Computed values

Compound & Symmetry & Theory & CV,m at 50 K [J/(mol K)] & CV,m at 100 K [J/(mol K)] & CV,m at 200 K [J/(mol K)] & CV,m at 298 K [J/(mol K)] & CV,m at 600 K [J/(mol K)] & CV,m at 1000 K [J/(mol K)] & measured \\
\hline
Sr₂Np₂O₇ & P2₁/m & r²SCAN & 48 & 114 & 192 & 228 & 261 & 270 & - \\
CuZnP₂O₇ & P-1 & r²SCAN & 28 & 75 & 141 & 180 & 238 & 258 & - \\
niningerite (MgS) & - & r²SCAN & 5.6 & 22.8 & 39.8 & 44.8 & 48.6 & 49.4 & heat capacity = 45.6 J/(mol K) (298 K) \\
Sr₂PtTiO₆ & P2₁/c & r²SCAN & 34 & 92 & 164 & 199 & 233 & 243 & - \\
Ba₂Sb₂O₇ & Imma & r²SCAN & 43 & 99 & 178 & 218 & 257 & 267 & - \\
TlMoO₂(PO₄) & Fddd & r²SCAN & 45.9 & 81.0 & 128.7 & 157.5 & 198.0 & 214.2 & - \\
PdIr₂F₉ & P321 & r²SCAN & 59 & 130 & 211 & 248 & 284 & 294 & - \\
double perovskite Y₂NiMnO₆ & - & r²SCAN+U & 20 & 69 & 149 & 192 & 232 & 243 & - \\
LiBr·H2O & Cmcm & r²SCAN & 23.5 & 46.5 & 70.0 & 82.0 & 97.0 & 105.5 & LiBr(H2O) (phase not stated): heat capacity = 22.6 cal/(mol K) (278 to 368 K, mean over temperature range) \\
TiAs₂O₇ & P2₁/c & r²SCAN & 26 & 72 & 138 & 176 & 223 & 239 & - \\
Cs2NaErF6 & Fm-3m & r²SCAN & 83 & 153 & 209 & 229 & 244 & 247 & - \\
Ge₃SeS₂ & P2₁/m & r²SCAN+rVV10 & 52.8 & 98.4 & 132.0 & 141.0 & 147.6 & 148.8 & - \\
langasite-type Sr₃Fe₃NbSi₂O₁₄ & - & r²SCAN+U & 85 & 198 & 338 & 423 & 522 & 554 & - \\
corundum-type Mg₄Ta₂O₉ & - & r²SCAN & 26 & 88 & 210 & 276 & 344 & 363 & - \\
Hf2Se3S & Pmn21 & r²SCAN+rVV10 & 48.0 & 97.8 & 132.6 & 141.6 & 147.6 & 148.8 & - \\
NaTiVS₄ & Cm & r²SCAN & 33.6 & 87.5 & 140.7 & 157.5 & 170.1 & 172.9 & - \\
Ba5Bi3 & P63/mcm & r²SCAN+rVV10 & 146.4 & 183.2 & 195.2 & 197.6 & 199.2 & 199.2 & - \\
MgTa₂O₆ & P321 & r²SCAN & 18.9 & 56.7 & 126.0 & 164.7 & 205.2 & 216.9 & - \\
NiPtO₃ & R-3 & r²SCAN+U & 10.5 & 33.0 & 70.0 & 92.0 & 114.5 & 121.0 & - \\
AgGaSnSe4 & I-4 & r²SCAN+rVV10 & 72.1 & 123.2 & 157.5 & 166.6 & 172.2 & 173.6 & - \\
BiCuO₂ & P2₁/m & r²SCAN+rVV10 & 24.8 & 47.6 & 72.0 & 83.6 & 94.8 & 98.0 & - \\
AgScP₂S₆ & P-31c & r²SCAN+rVV10 & 58 & 119 & 185 & 213 & 239 & 245 & - \\
Cu2MnIn & Fm-3m & r²SCAN & 36.0 & 71.2 & 91.2 & 95.6 & 98.8 & 99.2 & - \\
DyPt₃B & P4mm & r²SCAN & 49.0 & 82.5 & 104.5 & 113.5 & 121.5 & 123.5 & - \\
Ti₅Ge₄ & Pnma & r²SCAN & 36.0 & 113.4 & 183.6 & 204.3 & 219.6 & 222.3 & - \\
CdZn₃O₄ & Pmn2₁ & r²SCAN & 37.6 & 77.6 & 133.6 & 162.4 & 188.8 & 195.2 & - \\
LiSrPO₄ & P6₁ & r²SCAN & 21.0 & 51.8 & 93.1 & 118.3 & 153.3 & 165.9 & - \\
Lu₂(SO₄)₃ & R-3c & r²SCAN & 80 & 146 & 223 & 275 & 360 & 398 & - \\
K2SrNb6Cl18 & R-3 & r²SCAN & 186 & 394 & 570 & 624 & 659 & 670 & - \\
AlCrV₂O₆ & R3 & r²SCAN+U & 8 & 46 & 130 & 178 & 228 & 241 & - \\
KCrSe₂ & R-3m & r²SCAN & 29.2 & 66.0 & 88.8 & 94.8 & 98.4 & 99.2 & - \\
Mg5NiO6 & C2/m & r²SCAN+U & 7 & 53 & 164 & 223 & 277 & 290 & - \\